Computed values

We ran DFT (r2SCAN) on Mg2Zn3Si [No. 166] and found that its rigidity modulus is 22.3 GPa, its Young's modulus (Y) is 60.8 GPa, its Poisson ratio is 0.36, its volumetric mass density is 4.63 g/cc, its bulk modulus (K) is 72.1 GPa and its universal anisotropy index A^U is 0.55.
When C11H18CdO10 [No. 2] is calculated with r2SCAN+rVV10, the rigidity modulus is 7.9 GPa, the Young's modulus (Y) is 21.3 GPa, the Poisson ratio is 0.34, the volumetric mass density is 1.97 g/cc, the bulk modulus (K) is 17.6 GPa and the universal anisotropy index A^U is 3.9.
When Y2Ir3CuGa4 [No. 115] is calculated with DFT (r2SCAN), the rigidity modulus is 26.8 GPa, the Young's modulus (Y) is 75.5 GPa, the Poisson ratio is 0.41, the volumetric mass density is 10.3 g/cc, the bulk modulus (K) is 138 GPa and the universal anisotropy index A^U is 2.4.
When Ti2NbV [No. 225] is calculated with DFT (r2SCAN), the rigidity modulus is 28 GPa and the Young's modulus (Y) is 75 GPa.